Computed values

1. tetragonal Ti₂W₂Ru in I4/mmm: PET-OMat-S (machine-learned potential) volume of the conventional unit cell 155.3 Å³, number of atoms in the cell 10
2. monoclinic ordered Al₀.₂₅In₀.₇₅S₂ in Cm: r2SCAN+D3(BJ) volume of the unit cell (24 atoms) 522.0 Å³
3. Mg3BN3 in P63/mmc: MS1 unit cell volume 173.9 Å³, number of formula units Z 2
4. orthorhombic Ba₂CuWO₆ in Cmc2₁: r2SCAN+U cell volume 563.6 Å³, number of formula units Z 4
5. tetragonal SrMg₆Si₂ in P4/mmm: DFT-r2SCAN cell volume V 203.5 Å³, number of atoms in the cell 9, volume per atom 22.61 Å³
6. Sc2Pd2AgAu in Amm2: rev-vdW-DF2 unit cell volume 211.3 Å³, number of atoms in the cell 12
7. orthorhombic Co₆Zn₃SiGe₂ in Cmmm: DFT-r2SCAN unit cell volume 270.0 Å³, number of formula units Z 2, volume per atom 11.25 Å³
8. monoclinic ThTl₂PbPo₄ in P2/m: r2SCAN+rVV10 unit cell volume (8 atoms) 305.7 Å³, volume per atom 38.21 Å³